DFT results

| Compound | Symmetry | System | Functional | Result |
|---|---|---|---|---|
| Ir3Si (1 0 1) | I4/mcm, tetragonal | - | DFT-r2SCAN | adsorption energy of H by r2SCAN -0.635 eV |
| GdFe2SiC | Cmcm | (112) surface | DFT-r2SCAN | adsorption energy of H by r2SCAN -0.981 eV; adsorption energy of CO by r2SCAN -2.38 eV; adsorption energy of H less that of CO by r2SCAN 1.40 eV |
| Cu3Mg2Ge | P4132, cubic | slab: large | DFT-r2SCAN | adsorption energy of H by r2SCAN -0.53 eV |
| Ni3W2Si (10-11) | R-3m, rhombohedral | slab: large | DFT-r2SCAN | adsorption energy of H by r2SCAN -0.88 eV; adsorption energy of N by r2SCAN -1.78 eV; adsorption energy of H less that of N by r2SCAN 0.90 eV |
| Nb2TiC3 (10-12) | P-3m1, trigonal | slab: large | DFT-r2SCAN | adsorption energy of H by r2SCAN 0.05 eV |
| FeNi7 | Fm-3m | (111) surface | DFT-r2SCAN | adsorption energy of H by r2SCAN -0.61 eV; adsorption energy of S by r2SCAN -2.17 eV; adsorption energy of H less that of S by r2SCAN 1.56 eV |